[r²SCAN+rVV10] CuGaBrCl₃ (P1): shortest Ga–Cl bond length = 2.20 angstrom, shortest Cu–Cl bond length = 2.30 angstrom, shortest Ga–Br bond length = 2.33 angstrom
[r2SCAN meta-GGA] BaGeN (C2/m): nearest-neighbour N–N distance = 1.24 angstrom, nearest-neighbour Ge–Ge distance = 2.61 angstrom, shortest Ba–N bond length = 2.67 angstrom
[r2SCAN meta-GGA] Pt₂Zn₃Sn₂ (P6₃/mmc): shortest Pt–Zn bond length = 2.51 angstrom, nearest-neighbour Zn–Zn distance = 2.52 angstrom, shortest Pt–Sn bond length = 2.75 angstrom
[r2SCAN meta-GGA] La₂Ce₂H₉ (I4/mmm): shortest Ce–H bond length = 2.37 angstrom, shortest La–H bond length = 2.45 angstrom, nearest-neighbour H–H distance = 2.51 angstrom
[r²SCAN+U] PuOF₂ (C2/c): shortest Pu–O bond length = 2.22 angstrom, shortest Pu–F bond length = 2.24 angstrom
[r2SCAN meta-GGA] Ti₄Sb₂N (Pbam): shortest Ti–N bond length = 2.01 angstrom, shortest Ti–Sb bond length = 2.73 angstrom
[r²SCAN+rVV10] BTe₃O₃F₁₅ (P6₃/m): shortest B–O bond length = 1.37 angstrom, shortest Te–F bond length = 1.84 angstrom
[r2SCAN meta-GGA] Hf₂Au₂In (P4₂/mnm): nearest-neighbour Au–Au distance = 2.76 angstrom, shortest Hf–Au bond length = 2.77 angstrom, shortest Au–In bond length = 2.98 angstrom
[r2SCAN meta-GGA] RaIrF6 (R-3): shortest Ir–F bond length = 1.95 angstrom, shortest Ra–F bond length = 2.87 angstrom
[r²SCAN+rVV10] Cs3Pr2DyS6 (C2/m): shortest Dy–S bond length = 2.78 angstrom, shortest Pr–S bond length = 2.88 angstrom, shortest Cs–S bond length = 3.46 angstrom
[r²SCAN+rVV10] K₃Ho₃NpS₈ (R3̄m): shortest Np–S bond length = 2.71 angstrom, shortest Ho–S bond length = 2.73 angstrom, shortest K–S bond length = 3.18 angstrom
[r²SCAN+rVV10] C₁₀H₁₃Cl₂N₃O₄ (P1̄): shortest H–O bond length = 0.97 angstrom, shortest H–N bond length = 1.02 angstrom, shortest C–H bond length = 1.08 angstrom, shortest C–O bond length = 1.26 angstrom, shortest C–N bond length = 1.32 angstrom, nearest-neighbour C–C distance = 1.38 angstrom
[r2SCAN meta-GGA] NaInOS (Pmc2₁): shortest In–O bond length = 2.05 angstrom, shortest Na–O bond length = 2.37 angstrom, shortest In–S bond length = 2.46 angstrom
[r2SCAN meta-GGA] RbNa₃Cu₂As₂ (Pm): shortest Cu–As bond length = 2.32 angstrom, shortest Na–As bond length = 3.04 angstrom, nearest-neighbour Na–Na distance = 3.15 angstrom, shortest Rb–Cu bond length = 3.29 angstrom
[r²SCAN+rVV10] C₈H₁₇N₃O₄ (P2₁): shortest H–O bond length = 1.00 angstrom, shortest H–N bond length = 1.02 angstrom, shortest C–H bond length = 1.09 angstrom, shortest C–O bond length = 1.23 angstrom
[r2SCAN meta-GGA] BaFeN3 (C2/m): nearest-neighbour N–N distance = 1.17 angstrom, shortest Fe–N bond length = 1.75 angstrom, shortest Ba–N bond length = 2.75 angstrom
[r²SCAN+rVV10] Gd₄CCl₆ (Pbam): shortest Gd–C bond length = 2.47 angstrom, shortest Gd–Cl bond length = 2.75 angstrom
[r2SCAN meta-GGA] NpV2PoO8 (Imm2): shortest V–O bond length = 1.71 angstrom, shortest Po–O bond length = 2.14 angstrom, shortest Np–O bond length = 2.28 angstrom
[r2SCAN meta-GGA] Sc₁₄HfZr (Amm2): shortest Sc–Hf bond length = 3.18 angstrom, shortest Sc–Zr bond length = 3.18 angstrom, nearest-neighbour Sc–Sc distance = 3.19 angstrom
[r2SCAN meta-GGA] HfIn (C2/m): nearest-neighbour Hf–Hf distance = 3.04 angstrom, shortest Hf–In bond length = 3.07 angstrom
[r²SCAN+rVV10] C₁₂H₁₄Cl₂O₅S (P1̄): shortest H–O bond length = 0.98 angstrom, shortest C–H bond length = 1.08 angstrom, shortest C–O bond length = 1.23 angstrom, nearest-neighbour C–C distance = 1.39 angstrom, shortest O–S bond length = 1.53 angstrom, shortest C–Cl bond length = 1.79 angstrom
[r²SCAN+rVV10] CsK₂Na₃Br₆ (C2/m): shortest Na–Br bond length = 2.93 angstrom, shortest K–Br bond length = 3.26 angstrom, shortest Cs–Br bond length = 3.42 angstrom
[r2SCAN meta-GGA] Ce₃Si₆N₁₁ (P4bm): shortest Si–N bond length = 1.69 angstrom, shortest Ce–N bond length = 2.48 angstrom
[r2SCAN meta-GGA] K₂YNb₆Cl₁₈ (R3̄): shortest Nb–Cl bond length = 2.46 angstrom, shortest Y–Cl bond length = 2.66 angstrom, shortest K–Cl bond length = 3.44 angstrom